BaZrSi3O9 in P-6c2 / r²SCAN / magnetic moment 0.00 μB per formula unit
Cd2Pt2Eu in I4/mmm, no. 139 / r²SCAN / magnetic moment 6.95 μB per formula unit
CsRbO in C2/m / vdW-DF-cx / magnetic moment 0.00 μB per formula unit
Ni3PtPd3Fe in P-4m2, no. 115 / GGA-PBE (remark: another spin order may be lower) / magnetic moment 6.13 μB per formula unit
SnGaNaO4 in P21/m, no. 11 / r²SCAN / magnetic moment 0.00 μB per formula unit
Mn4Ti5Hf in P4/mmm, no. 123 / r²SCAN / magnetic moment 2.98 μB per formula unit
ThHfSb in I4/mmm / r²SCAN / magnetic moment 0.00 μB per formula unit
Al3ScSr4O10 in Pnc2, no. 30 / r²SCAN / magnetic moment 0.00 μB per formula unit
plumbous oxide in P213, no. 198 / r²SCAN / magnetic moment 0.00 μB per formula unit
RhLi2Sb in F-43m, no. 216 / r²SCAN / magnetic moment 0.00 μB per formula unit
CrW2Ta2Mn in C2/m, no. 12 / r²SCAN (remark: another spin order may be lower) / magnetic moment 2.98 μB per formula unit
Al2FeLa3O9 in P4/mmm, no. 123 / GGA-PBE (remark: another spin order may be lower) / magnetic moment 2.33 μB per formula unit
Mn2SbN in P-6m2, no. 187 / GGA-PBEsol (remark: not the ground state) / magnetic moment 3.52 μB per formula unit
Ag7Cu33 in P1, no. 1 / r²SCAN / magnetic moment 0.00 μB per formula unit
Al2Ga3Ge3Te4 in Pmn21, no. 31 / r²SCAN+rVV10 / magnetic moment 0.00 μB per formula unit
LaOBr in P4/nmm / vdW-DF3-opt2 / magnetic moment 0.00 μB per formula unit
Heusler TiFe2Si / r²SCAN / magnetic moment 0.00 μB per formula unit
Mn2Ti3Hf in P4/mmm, no. 123 / r²SCAN / magnetic moment 2.49 μB per formula unit
NiCo4Ir2 in Imm2, no. 44 / vdW-DF2 (remark: another spin order may be lower) / magnetic moment 5.42 μB per formula unit
LiYNi2As2 in P-3m1 / r²SCAN / magnetic moment 0.00 μB per formula unit
LaAgRuO4 in Pmc21 / r²SCAN / magnetic moment 0.00 μB per formula unit
Li2SrTiSe4 in I-42m / r²SCAN / magnetic moment 0.00 μB per formula unit
CoCu3 in R-3m, no. 166 / r²SCAN (remark: other calculations of this phase find no net moment) / magnetic moment 1.84 μB per formula unit
arsenious oxide in P21212, no. 18 / r²SCAN+D4 / magnetic moment 0.00 μB per formula unit